Simulation summary

r²SCAN+rVV10 gives Ag2SnSiTe4 (Fmm2) (for T = 300 K) a lattice thermal conductivity (a) of 0.52 W/(m K), a lattice thermal conductivity (b) of 0.72 W/(m K) and a lattice thermal conductivity (c) of 0.34 W/(m K).
r²SCAN+rVV10 predicts that PtGeS3 (C2/m) (for T = 300 K) has a lattice thermal conductivity of 20 W/(m K), an isotopically pure lattice thermal conductivity of 21 W/(m K), a lattice thermal conductivity in 100 nm grains of 10 W/(m K), a lattice thermal diffusivity of 12 mm²/s, an isochoric heat capacity of 1.68 MJ/(m³ K) and a heat capacity weighted anharmonic linewidth percent of frequency of 0.56.
r2SCAN meta-GGA gives CuMgP4O12 (C2/c) (for T = 600 K) a lattice thermal conductivity of 1.4 W/(m K), an isotopically pure lattice thermal conductivity of 1.4 W/(m K), a lattice thermal conductivity in 100 nm grains of 1.4 W/(m K), a lattice thermal diffusivity of 0.48 mm²/s, an isochoric heat capacity of 3.01 MJ/(m³ K) and a heat capacity weighted anharmonic linewidth percent of frequency of 6.4.
r²SCAN+rVV10 gives Al2SbAs (P-4m2) (at 300 K) a lattice thermal conductivity of 51 W/(m K), an isotopically pure lattice thermal conductivity of 52 W/(m K), a lattice thermal conductivity in 100 nm grains of 16 W/(m K), a lattice thermal diffusivity of 35 mm²/s, an isochoric heat capacity of 1.44 MJ/(m³ K) and a heat capacity weighted anharmonic linewidth percent of frequency of 0.25.
r2SCAN meta-GGA predicts that monoclinic RuP4 (for T = 600 K) has a lattice thermal conductivity (a) of 9.6 W/(m K), a lattice thermal conductivity (b) of 9.1 W/(m K) and a lattice thermal conductivity (c) of 11 W/(m K).
r²SCAN+U gives sarcopside-type Ni3(PO4)2 (P2_1/c) (for T = 600 K) a lattice thermal conductivity of 4.2 W/(m K), an isotopically pure lattice thermal conductivity of 4.2 W/(m K), a lattice thermal conductivity in 100 nm grains of 3.3 W/(m K), a lattice thermal diffusivity of 1.2 mm²/s, an isochoric heat capacity of 3.39 MJ/(m³ K) and a heat capacity weighted anharmonic linewidth percent of frequency of 3.2.
r2SCAN meta-GGA gives NiPd3Si4 (P2_1/m) (for T = 600 K) (remark: metallic, and in good metals electrons carry most of the heat; by r2SCAN, their part is 44 W/(m K) at 300 K; the lattice part leaves out scattering by electrons, so may be too high) a lattice thermal conductivity of 2.4 W/(m K), an isotopically pure lattice thermal conductivity of 2.4 W/(m K), a lattice thermal conductivity in 100 nm grains of 1.9 W/(m K), a lattice thermal diffusivity of 0.85 mm²/s, an isochoric heat capacity of 2.86 MJ/(m³ K) and a heat capacity weighted anharmonic linewidth percent of frequency of 3.7.
r2SCAN meta-GGA predicts that Ca3P4 (Fdd2) (at 600 K) has a lattice thermal conductivity of 1.8 W/(m K), an isotopically pure lattice thermal conductivity of 1.8 W/(m K), a lattice thermal conductivity in 100 nm grains of 1.5 W/(m K), a lattice thermal diffusivity of 1.0 mm²/s, an isochoric heat capacity of 1.81 MJ/(m³ K) and a heat capacity weighted anharmonic linewidth percent of frequency of 4.3.
r2SCAN meta-GGA gives PrP5 (P21/m) (at 300 K) a lattice thermal conductivity of 6.1 W/(m K), an isotopically pure lattice thermal conductivity of 6.1 W/(m K), a lattice thermal conductivity in 100 nm grains of 3.6 W/(m K), a lattice thermal diffusivity of 3.8 mm²/s, an isochoric heat capacity of 1.62 MJ/(m³ K) and a heat capacity weighted anharmonic linewidth percent of frequency of 1.0.
r²SCAN+rVV10 gives CrTeSe4 (P2/m) (for T = 300 K) (remark: metallic, and in good metals electrons carry most of the heat; the lattice part leaves out scattering by electrons, so may be too high) a lattice thermal conductivity (a) of 1.5 W/(m K), a lattice thermal conductivity (b) of 13 W/(m K) and a lattice thermal conductivity (c) of 10 W/(m K).
r2SCAN meta-GGA predicts that InO(OH) (Pmn2_1) (for T = 300 K) has a lattice thermal conductivity (a) of 22 W/(m K), a lattice thermal conductivity (b) of 13 W/(m K) and a lattice thermal conductivity (c) of 16 W/(m K).
r2SCAN meta-GGA gives CaMoN3 (C2/m) (for T = 300 K) a lattice thermal conductivity (a) of 5.2 W/(m K), a lattice thermal conductivity (b) of 10 W/(m K) and a lattice thermal conductivity (c) of 7.1 W/(m K).
r2SCAN meta-GGA predicts that BaGe(AsO4)2 (C2/m) (for T = 300 K) has a lattice thermal conductivity of 2.5 W/(m K), an isotopically pure lattice thermal conductivity of 2.6 W/(m K), a lattice thermal conductivity in 100 nm grains of 2.1 W/(m K), a lattice thermal diffusivity of 1.2 mm²/s, an isochoric heat capacity of 2.13 MJ/(m³ K) and a heat capacity weighted anharmonic linewidth percent of frequency of 3.4.
r²SCAN+rVV10 gives K2S2 (P-62m) (for T = 300 K) a lattice thermal conductivity (a) of 2.0 W/(m K), a lattice thermal conductivity (b) of 2.0 W/(m K) and a lattice thermal conductivity (c) of 1.6 W/(m K).
r2SCAN meta-GGA gives Sm2O2S (P-3m1) (for T = 600 K) a lattice thermal conductivity of 6.8 W/(m K), an isotopically pure lattice thermal conductivity of 6.9 W/(m K), a lattice thermal conductivity in 100 nm grains of 4.6 W/(m K), a lattice thermal diffusivity of 3.0 mm²/s, an isochoric heat capacity of 2.24 MJ/(m³ K) and a heat capacity weighted anharmonic linewidth percent of frequency of 2.6.
r²SCAN+rVV10 gives Hg2SnSiAs4 (I-4) (for T = 300 K) a lattice thermal conductivity (a) of 0.94 W/(m K), a lattice thermal conductivity (b) of 0.94 W/(m K) and a lattice thermal conductivity (c) of 0.77 W/(m K).
r²SCAN+U gives calcite-type CrBO3 (for T = 300 K) a lattice thermal conductivity of 49 W/(m K), an isotopically pure lattice thermal conductivity of 51 W/(m K), a lattice thermal conductivity in 100 nm grains of 26 W/(m K), a lattice thermal diffusivity of 18 mm²/s, an isochoric heat capacity of 2.81 MJ/(m³ K) and a heat capacity weighted anharmonic linewidth percent of frequency of 0.53.
r²SCAN+U predicts that Ga2CrSbO8 (Cmmm) (for T = 600 K) has a lattice thermal conductivity of 6.1 W/(m K), an isotopically pure lattice thermal conductivity of 6.1 W/(m K), a lattice thermal conductivity in 100 nm grains of 4.9 W/(m K), a lattice thermal diffusivity of 1.6 mm²/s, an isochoric heat capacity of 3.72 MJ/(m³ K) and a heat capacity weighted anharmonic linewidth percent of frequency of 4.8.
r²SCAN+U predicts that Bi2CoSnO6 (P21/c) (at 300 K) has a lattice thermal conductivity of 1.4 W/(m K), an isotopically pure lattice thermal conductivity of 1.4 W/(m K), a lattice thermal conductivity in 100 nm grains of 1.3 W/(m K), a lattice thermal diffusivity of 0.53 mm²/s, an isochoric heat capacity of 2.70 MJ/(m³ K) and a heat capacity weighted anharmonic linewidth percent of frequency of 7.3.
r2SCAN meta-GGA gives Y2CF2 (P-3m1) (for T = 300 K) a lattice thermal conductivity (a) of 8.7 W/(m K), a lattice thermal conductivity (b) of 8.7 W/(m K) and a lattice thermal conductivity (c) of 5.4 W/(m K).
r²SCAN+U predicts that Fe2TiO4 (C2/c) (at 300 K) has a lattice thermal conductivity of 3.8 W/(m K), an isotopically pure lattice thermal conductivity of 3.8 W/(m K), a lattice thermal conductivity in 100 nm grains of 3.0 W/(m K), a lattice thermal diffusivity of 1.3 mm²/s, an isochoric heat capacity of 2.92 MJ/(m³ K) and a heat capacity weighted anharmonic linewidth percent of frequency of 4.1.
r²SCAN+rVV10 gives sanguite (KCuCl3) (for T = 300 K) a lattice thermal conductivity of 0.64 W/(m K), an isotopically pure lattice thermal conductivity of 0.65 W/(m K), a lattice thermal conductivity in 100 nm grains of 0.59 W/(m K), a lattice thermal diffusivity of 0.40 mm²/s, an isochoric heat capacity of 1.61 MJ/(m³ K) and a heat capacity weighted anharmonic linewidth percent of frequency of 6.8.
r2SCAN meta-GGA predicts that Hf2ZrPt4Sb4 (I-42m) (at 600 K) has a lattice thermal conductivity (a) of 4.1 W/(m K), a lattice thermal conductivity (b) of 4.1 W/(m K) and a lattice thermal conductivity (c) of 3.7 W/(m K).
r2SCAN meta-GGA gives LiBeSb (P6_3mc) (for T = 300 K) a lattice thermal conductivity (a) of 8.8 W/(m K), a lattice thermal conductivity (b) of 8.8 W/(m K) and a lattice thermal conductivity (c) of 10 W/(m K).
r2SCAN meta-GGA gives LiInS2 (Pna2_1) (for T = 300 K) a lattice thermal conductivity of 6.5 W/(m K), an isotopically pure lattice thermal conductivity of 6.5 W/(m K), a lattice thermal conductivity in 100 nm grains of 3.3 W/(m K), a lattice thermal diffusivity of 4.0 mm²/s, an isochoric heat capacity of 1.60 MJ/(m³ K) and a heat capacity weighted anharmonic linewidth percent of frequency of 1.2. As measured, LiInS2 (Pna21) has a thermal conductivity of 0.076 W/(cm K).
r2SCAN meta-GGA predicts that SrHfO3 (Pnma) (for T = 600 K) has a lattice thermal conductivity (a) of 2.5 W/(m K), a lattice thermal conductivity (b) of 2.5 W/(m K) and a lattice thermal conductivity (c) of 2.5 W/(m K).
r2SCAN meta-GGA gives Mg4SnSi (R-3m) (for T = 600 K) a lattice thermal conductivity (a) of 2.8 W/(m K), a lattice thermal conductivity (b) of 2.8 W/(m K) and a lattice thermal conductivity (c) of 2.2 W/(m K).
r2SCAN meta-GGA gives spinel ZnSc2S4 (for T = 600 K) a lattice thermal conductivity of 4.3 W/(m K), an isotopically pure lattice thermal conductivity of 4.3 W/(m K), a lattice thermal conductivity in 100 nm grains of 2.7 W/(m K), a lattice thermal diffusivity of 2.2 mm²/s, an isochoric heat capacity of 1.96 MJ/(m³ K) and a heat capacity weighted anharmonic linewidth percent of frequency of 3.4.
r2SCAN meta-GGA gives LiSr2Fe2N3 (C2/c) (for T = 600 K) a lattice thermal conductivity (a) of 2.9 W/(m K), a lattice thermal conductivity (b) of 2.6 W/(m K) and a lattice thermal conductivity (c) of 2.5 W/(m K).
r²SCAN+rVV10 gives Mn2PS6 (P-31m) (for T = 600 K) a lattice thermal conductivity (a) of 22 W/(m K), a lattice thermal conductivity (b) of 22 W/(m K) and a lattice thermal conductivity (c) of 1.3 W/(m K).
r²SCAN+U gives NiMnIn2O6 (P21/c) (at 300 K) a lattice thermal conductivity (a) of 3.2 W/(m K), a lattice thermal conductivity (b) of 4.1 W/(m K) and a lattice thermal conductivity (c) of 3.0 W/(m K).
r2SCAN meta-GGA gives ErBi2O4Br (P4/mmm) (for T = 600 K) a lattice thermal conductivity of 3.1 W/(m K), an isotopically pure lattice thermal conductivity of 3.1 W/(m K), a lattice thermal conductivity in 100 nm grains of 2.6 W/(m K), a lattice thermal diffusivity of 1.4 mm²/s, an isochoric heat capacity of 2.31 MJ/(m³ K) and a heat capacity weighted anharmonic linewidth percent of frequency of 6.6.